Computed values

Ag3CrO4Cl (space group No. 129) by r2SCAN with spin–orbit coupling (remark: The undoped crystal's own electrons and holes change the coefficient by 10 μV/K or more up to 10¹⁸ per cm³ at 900 K, and the second set's often at heavier doping and lower temperature too. Those values hang on the gap, and on giving electrons and holes the same relaxation time. r2SCAN usually makes a gap too narrow. HSE06 gives these bands a gap of 2.25 eV) → σa/τ (undoped, 900 K) 0.0022 ×10¹⁸ per Ω m s, σcc/τ at zero doping and T = 900 K 0.0097 ×10¹⁸ per Ω m s
CsCu2Sc3Te6 (space group No. 12) by r2SCAN with spin–orbit coupling (remark: The undoped crystal's own electrons and holes change the coefficient by 10 μV/K or more up to 10¹⁹ per cm³ at 300 K, up to 10¹⁹ at 600 K and up to 10²⁰ at 900 K, and the second set's often at heavier doping and lower temperature too. Those values hang on the gap, and on giving electrons and holes the same relaxation time. r2SCAN usually makes a gap too narrow. HSE06 gives these bands a gap of 0.47 eV) → conductivity-to-relaxation-time ratio (undoped, most conductive direction, 300 K) 0.62 ×10¹⁸ per Ω m s, conductivity-to-relaxation-time ratio (undoped, most conductive direction, 600 K) 3.5 ×10¹⁸ per Ω m s, conductivity-to-relaxation-time ratio (undoped, most conductive direction, 900 K) 7.7 ×10¹⁸ per Ω m s, undoped σ/τ along the second-best conducting axis at 300 K 0.39 ×10¹⁸ per Ω m s, undoped σ/τ along the second-best conducting axis at 600 K 2.1 ×10¹⁸ per Ω m s, undoped σ/τ along the second-best conducting axis at 900 K 4.6 ×10¹⁸ per Ω m s
DyPdSb (space group No. 186) by HSE06 → σa/τ (undoped, 300 K) 25 ×10¹⁸ per Ω m s, σa/τ (undoped, 600 K) 29 ×10¹⁸ per Ω m s, σa/τ (undoped, 900 K) 35 ×10¹⁸ per Ω m s, σcc/τ at zero doping and T = 300 K 12 ×10¹⁸ per Ω m s, σcc/τ at zero doping and T = 600 K 14 ×10¹⁸ per Ω m s, σcc/τ at zero doping and T = 900 K 17 ×10¹⁸ per Ω m s
Cu2ZnSiTe2Se2 (space group No. 42) by r2SCAN with spin–orbit coupling (remark: The undoped crystal's own electrons and holes change the coefficient by 10 μV/K or more up to 10¹⁹ per cm³ at 600 K and up to 10¹⁹ at 900 K, and the second set's often at heavier doping and lower temperature too. Those values, of which some even have their sign reversed, hang on the gap, and on giving electrons and holes the same relaxation time. r2SCAN usually makes a gap too narrow. HSE06 gives these bands a gap of 0.85 eV) → intrinsic conductivity per unit relaxation time (σ/τ) at T = 300 K 0.0030 ×10¹⁸ per Ω m s, intrinsic conductivity per unit relaxation time (σ/τ) at T = 600 K 0.17 ×10¹⁸ per Ω m s, intrinsic conductivity per unit relaxation time (σ/τ) at T = 900 K 0.95 ×10¹⁸ per Ω m s
Sr3In2P4 (space group No. 58) by r2SCAN with spin–orbit coupling (remark: The undoped crystal's own electrons and holes change the coefficient by 10 μV/K or more up to 10¹⁸ per cm³ at 900 K, and the second set's often at heavier doping and lower temperature too. Those values hang on the gap, and on giving electrons and holes the same relaxation time. r2SCAN usually makes a gap too narrow. HSE06 gives these bands a gap of 1.33 eV) → intrinsic conductivity per unit relaxation time (σ/τ) at T = 600 K 0.00020 ×10¹⁸ per Ω m s, intrinsic conductivity per unit relaxation time (σ/τ) at T = 900 K 0.011 ×10¹⁸ per Ω m s
Sr2Zn2O2TeSe (space group P3m1) by r2SCAN with spin–orbit coupling → σa/τ (undoped, 600 K) 3.6e-05 ×10¹⁸ per Ω m s, σa/τ (undoped, 900 K) 0.0032 ×10¹⁸ per Ω m s, σcc/τ at zero doping and T = 600 K 5.5e-06 ×10¹⁸ per Ω m s, σcc/τ at zero doping and T = 900 K 0.00040 ×10¹⁸ per Ω m s
ScAlSe3 (space group No. 40) by r2SCAN with spin–orbit coupling → σa/τ (undoped, 900 K) 0.00035 ×10¹⁸ per Ω m s, σb/τ (undoped, 900 K) 1.5e-05 ×10¹⁸ per Ω m s, σcc/τ at zero doping and T = 900 K 9.3e-05 ×10¹⁸ per Ω m s
ordered GeTe0.5Se0.5 (space group No. 26) by HSE06 with spin–orbit coupling → σcc/τ at zero doping and T = 300 K 0.00091 ×10¹⁸ per Ω m s, σcc/τ at zero doping and T = 600 K 0.10 ×10¹⁸ per Ω m s, σcc/τ at zero doping and T = 900 K 0.66 ×10¹⁸ per Ω m s
ScNbIr2Sb2 (space group No. 31) by r2SCAN with spin–orbit coupling (remark: The undoped crystal's own electrons and holes change the coefficient by 10 μV/K or more up to 10¹⁸ per cm³ at 600 K and up to 10¹⁹ at 900 K, and the second set's often at heavier doping and lower temperature too. Those values, of which some even have their sign reversed, hang on the gap, and on giving electrons and holes the same relaxation time. HSE06 gives these bands a gap of 0.94 eV) → intrinsic conductivity per unit relaxation time (σ/τ) at T = 300 K 5.8e-05 ×10¹⁸ per Ω m s, intrinsic conductivity per unit relaxation time (σ/τ) at T = 600 K 0.031 ×10¹⁸ per Ω m s, intrinsic conductivity per unit relaxation time (σ/τ) at T = 900 K 0.31 ×10¹⁸ per Ω m s
ThRu4P12 (space group Im-3) by r2SCAN with spin–orbit coupling (remark: The undoped crystal's own electrons and holes change the coefficient by 10 μV/K or more up to 10¹⁸ per cm³ at 300 K, up to 10¹⁹ at 600 K and up to 10²⁰ at 900 K, and the second set's often at heavier doping and lower temperature too. Those values hang on the gap, and on giving electrons and holes the same relaxation time. r2SCAN usually makes a gap too narrow. HSE06 gives these bands a gap of 0.37 eV) → intrinsic conductivity per unit relaxation time (σ/τ) at T = 300 K 0.078 ×10¹⁸ per Ω m s, intrinsic conductivity per unit relaxation time (σ/τ) at T = 600 K 1.3 ×10¹⁸ per Ω m s, intrinsic conductivity per unit relaxation time (σ/τ) at T = 900 K 3.8 ×10¹⁸ per Ω m s
Zn2In2S5 (space group P63mc) by HSE06 with spin–orbit coupling → intrinsic conductivity per unit relaxation time (σ/τ) at T = 600 K 0.0012 ×10¹⁸ per Ω m s, intrinsic conductivity per unit relaxation time (σ/τ) at T = 900 K 0.030 ×10¹⁸ per Ω m s
IrSb2 (space group P21/c) by r2SCAN with spin–orbit coupling (remark: The undoped crystal's own electrons and holes change the coefficient by 10 μV/K or more up to 10¹⁸ per cm³ at 600 K and up to 10¹⁹ at 900 K, and the second set's often at heavier doping and lower temperature too. Those values hang on the gap, and on giving electrons and holes the same relaxation time. HSE06 gives these bands a gap of 0.81 eV) → intrinsic conductivity per unit relaxation time (σ/τ) at T = 300 K 5.9e-05 ×10¹⁸ per Ω m s, intrinsic conductivity per unit relaxation time (σ/τ) at T = 600 K 0.057 ×10¹⁸ per Ω m s, intrinsic conductivity per unit relaxation time (σ/τ) at T = 900 K 0.69 ×10¹⁸ per Ω m s
Ba2ZnN2 (space group No. 139) by r2SCAN with spin–orbit coupling (remark: The undoped crystal's own electrons and holes change the coefficient by 10 μV/K or more up to 10¹⁸ per cm³ at 600 K and up to 10¹⁹ at 900 K, and the second set's often at heavier doping and lower temperature too. Those values, of which some even have their sign reversed, hang on the gap, and on giving electrons and holes the same relaxation time. r2SCAN usually makes a gap too narrow. HSE06 gives these bands a gap of 1.21 eV) → σa/τ (undoped, 600 K) 0.012 ×10¹⁸ per Ω m s, σa/τ (undoped, 900 K) 0.22 ×10¹⁸ per Ω m s, σcc/τ at zero doping and T = 600 K 0.017 ×10¹⁸ per Ω m s, σcc/τ at zero doping and T = 900 K 0.32 ×10¹⁸ per Ω m s
chalcopyrite BeSiAs2 (space group No. 122) by r2SCAN with spin–orbit coupling → σa/τ (undoped, 600 K) 5e-05 ×10¹⁸ per Ω m s, σa/τ (undoped, 900 K) 0.0056 ×10¹⁸ per Ω m s, σcc/τ at zero doping and T = 600 K 5.4e-05 ×10¹⁸ per Ω m s, σcc/τ at zero doping and T = 900 K 0.0056 ×10¹⁸ per Ω m s
CuHg2BSe4 (space group No. 82) by r2SCAN with spin–orbit coupling (remark: The undoped crystal's own electrons and holes change the coefficient by 10 μV/K or more up to 10¹⁹ per cm³ at 300 K, up to 10²⁰ at 600 K and up to 10²⁰ at 900 K, and the second set's often at heavier doping and lower temperature too. Those values, of which some even have their sign reversed, hang on the gap, and on giving electrons and holes the same relaxation time. r2SCAN usually makes a gap too narrow) → intrinsic conductivity per unit relaxation time (σ/τ) at T = 300 K 0.38 ×10¹⁸ per Ω m s, intrinsic conductivity per unit relaxation time (σ/τ) at T = 600 K 1.2 ×10¹⁸ per Ω m s, intrinsic conductivity per unit relaxation time (σ/τ) at T = 900 K 2.7 ×10¹⁸ per Ω m s
stibnite-type Bi2S3 by r2SCAN with spin–orbit coupling (remark: The undoped crystal's own electrons and holes change the coefficient by 10 μV/K or more up to 10¹⁸ per cm³ at 900 K, and the second set's often at heavier doping and lower temperature too. Those values hang on the gap, and on giving electrons and holes the same relaxation time. r2SCAN usually makes a gap too narrow) → σa/τ (undoped, 600 K) 0.00012 ×10¹⁸ per Ω m s, σa/τ (undoped, 900 K) 0.0072 ×10¹⁸ per Ω m s, σb/τ (undoped, 600 K) 0.00015 ×10¹⁸ per Ω m s, σb/τ (undoped, 900 K) 0.011 ×10¹⁸ per Ω m s, σcc/τ at zero doping and T = 600 K 9.7e-05 ×10¹⁸ per Ω m s, σcc/τ at zero doping and T = 900 K 0.0067 ×10¹⁸ per Ω m s
fibrous red P by r2SCAN with spin–orbit coupling → intrinsic conductivity per unit relaxation time (σ/τ) at T = 900 K 0.00011 ×10¹⁸ per Ω m s
layered hexagonal MgMoN2 by HSE06 with spin–orbit coupling → σa/τ (undoped, 900 K) 0.0072 ×10¹⁸ per Ω m s, σcc/τ at zero doping and T = 900 K 0.0014 ×10¹⁸ per Ω m s
LaCuW2O8 (space group P-1) by r2SCAN with spin–orbit coupling (remark: The undoped crystal's own electrons and holes change the coefficient by 10 μV/K or more up to 10¹⁸ per cm³ at 900 K, and the second set's often at heavier doping and lower temperature too. Those values hang on the gap, and on giving electrons and holes the same relaxation time. r2SCAN usually makes a gap too narrow. HSE06 gives these bands a gap of 2.64 eV) → intrinsic conductivity per unit relaxation time (σ/τ) at T = 900 K 0.00097 ×10¹⁸ per Ω m s
wurtz-stannite AgCd2GaSe4 by HSE06 with spin–orbit coupling → σa/τ (undoped, 900 K) 0.00049 ×10¹⁸ per Ω m s, σb/τ (undoped, 900 K) 0.00053 ×10¹⁸ per Ω m s, σcc/τ at zero doping and T = 900 K 0.00055 ×10¹⁸ per Ω m s
Sr2MgBiP (space group No. 36) by r2SCAN with spin–orbit coupling (remark: The undoped crystal's own electrons and holes change the coefficient by 10 μV/K or more up to 10¹⁸ per cm³ at 900 K, and the second set's often at heavier doping and lower temperature too. Those values hang on the gap, and on giving electrons and holes the same relaxation time. r2SCAN usually makes a gap too narrow. HSE06 gives these bands a gap of 0.95 eV) → intrinsic conductivity per unit relaxation time (σ/τ) at T = 600 K 0.0013 ×10¹⁸ per Ω m s, intrinsic conductivity per unit relaxation time (σ/τ) at T = 900 K 0.031 ×10¹⁸ per Ω m s
Cs2PdI2Cl4 (space group No. 139) by HSE06 with spin–orbit coupling → intrinsic conductivity per unit relaxation time (σ/τ) at T = 900 K 0.0061 ×10¹⁸ per Ω m s
HT-TiPtGe (space group Pnma) by r2SCAN with spin–orbit coupling (remark: The undoped crystal's own electrons and holes change the coefficient by 10 μV/K or more up to 10²⁰ per cm³ at 300 K, up to 10²¹ at 600 K and up to 10²¹ at 900 K, and the second set's often at heavier doping and lower temperature too. Those values hang on the overlap, and on giving electrons and holes the same relaxation time. HSE06 gives these bands no gap) → σa/τ (undoped, 300 K) 11 ×10¹⁸ per Ω m s, σa/τ (undoped, 600 K) 16 ×10¹⁸ per Ω m s, σa/τ (undoped, 900 K) 21 ×10¹⁸ per Ω m s, σb/τ (undoped, 300 K) 15 ×10¹⁸ per Ω m s, σb/τ (undoped, 600 K) 25 ×10¹⁸ per Ω m s, σb/τ (undoped, 900 K) 35 ×10¹⁸ per Ω m s
Zn4InAs3 (space group No. 166) by r2SCAN with spin–orbit coupling (remark: The undoped crystal's own electrons and holes change the coefficient by 10 μV/K or more up to 10²¹ per cm³ at 300 K, up to 10²¹ at 600 K and up to 10²¹ at 900 K, and the second set's often at heavier doping and lower temperature too. Those values, of which some even have their sign reversed, hang on the overlap, and on giving electrons and holes the same relaxation time. r2SCAN can close a real gap. HSE06 gives these bands no gap) → intrinsic conductivity per unit relaxation time (σ/τ) at T = 300 K 120 ×10¹⁸ per Ω m s, intrinsic conductivity per unit relaxation time (σ/τ) at T = 600 K 120 ×10¹⁸ per Ω m s, intrinsic conductivity per unit relaxation time (σ/τ) at T = 900 K 120 ×10¹⁸ per Ω m s
alpha-ZrNI by r2SCAN with spin–orbit coupling → σa/τ (undoped, 900 K) 0.0011 ×10¹⁸ per Ω m s, σb/τ (undoped, 900 K) 0.00068 ×10¹⁸ per Ω m s, σcc/τ at zero doping and T = 900 K 8.3e-05 ×10¹⁸ per Ω m s
BaIn (space group No. 63) by r2SCAN with spin–orbit coupling (remark: The undoped crystal's own electrons and holes change the coefficient by 10 μV/K or more up to 10²¹ per cm³ at 300 K, up to 10²¹ at 600 K and up to 10²¹ at 900 K, and the second set's often at heavier doping and lower temperature too. Those values, of which some even have their sign reversed, hang on the overlap, and on giving electrons and holes the same relaxation time. r2SCAN can close a real gap. HSE06 gives these bands no gap) → intrinsic conductivity per unit relaxation time (σ/τ) at T = 300 K 79 ×10¹⁸ per Ω m s, intrinsic conductivity per unit relaxation time (σ/τ) at T = 600 K 81 ×10¹⁸ per Ω m s, intrinsic conductivity per unit relaxation time (σ/τ) at T = 900 K 84 ×10¹⁸ per Ω m s
PtS2 (space group No. 166) by HSE06 with spin–orbit coupling → σa/τ (undoped, 900 K) 0.0025 ×10¹⁸ per Ω m s, σcc/τ at zero doping and T = 900 K 0.0018 ×10¹⁸ per Ω m s
CaBi2Te4 (space group No. 166) by HSE06 with spin–orbit coupling → intrinsic conductivity per unit relaxation time (σ/τ) at T = 300 K 0.038 ×10¹⁸ per Ω m s, intrinsic conductivity per unit relaxation time (σ/τ) at T = 600 K 0.46 ×10¹⁸ per Ω m s, intrinsic conductivity per unit relaxation time (σ/τ) at T = 900 K 1.3 ×10¹⁸ per Ω m s
ZrCoP (space group No. 62) by HSE06 with spin–orbit coupling → σcc/τ at zero doping and T = 300 K 17 ×10¹⁸ per Ω m s, σcc/τ at zero doping and T = 600 K 25 ×10¹⁸ per Ω m s, σcc/τ at zero doping and T = 900 K 33 ×10¹⁸ per Ω m s
RhPS4 (space group No. 2) by r2SCAN with spin–orbit coupling (remark: The undoped crystal's own electrons and holes change the coefficient by 10 μV/K or more up to 10¹⁸ per cm³ at 900 K, and the second set's often at heavier doping and lower temperature too. Those values hang on the gap, and on giving electrons and holes the same relaxation time. r2SCAN usually makes a gap too narrow. HSE06 gives these bands a gap of 2.11 eV) → intrinsic conductivity per unit relaxation time (σ/τ) at T = 900 K 0.0040 ×10¹⁸ per Ω m s
SnTe2S6 (space group No. 12) by r2SCAN with spin–orbit coupling (remark: The undoped crystal's own electrons and holes change the coefficient by 10 μV/K or more up to 10¹⁸ per cm³ at 600 K and up to 10¹⁹ at 900 K, and the second set's often at heavier doping and lower temperature too. Those values hang on the gap, and on giving electrons and holes the same relaxation time. r2SCAN usually makes a gap too narrow. HSE06 gives these bands a gap of 1.13 eV) → conductivity-to-relaxation-time ratio (undoped, most conductive direction, 600 K) 0.0068 ×10¹⁸ per Ω m s, conductivity-to-relaxation-time ratio (undoped, most conductive direction, 900 K) 0.17 ×10¹⁸ per Ω m s, undoped σ/τ along the second-best conducting axis at 600 K 0.0050 ×10¹⁸ per Ω m s, undoped σ/τ along the second-best conducting axis at 900 K 0.11 ×10¹⁸ per Ω m s, σ/τ (no doping, third principal direction, T = 600 K) 0.00090 ×10¹⁸ per Ω m s, σ/τ (no doping, third principal direction, T = 900 K) 0.023 ×10¹⁸ per Ω m s
Ag2GeSiTe4 (space group Fmm2) by r2SCAN with spin–orbit coupling (remark: The undoped crystal's own electrons and holes change the coefficient by 10 μV/K or more up to 10¹⁸ per cm³ at 300 K, up to 10¹⁹ at 600 K and up to 10²⁰ at 900 K, and the second set's often at heavier doping and lower temperature too. Those values, of which some even have their sign reversed, hang on the gap, and on giving electrons and holes the same relaxation time. r2SCAN usually makes a gap too narrow. HSE06 gives these bands a gap of 0.41 eV) → σa/τ (undoped, 300 K) 0.25 ×10¹⁸ per Ω m s, σa/τ (undoped, 600 K) 1.8 ×10¹⁸ per Ω m s, σa/τ (undoped, 900 K) 4.9 ×10¹⁸ per Ω m s, σb/τ (undoped, 300 K) 0.078 ×10¹⁸ per Ω m s, σb/τ (undoped, 600 K) 0.56 ×10¹⁸ per Ω m s, σb/τ (undoped, 900 K) 1.7 ×10¹⁸ per Ω m s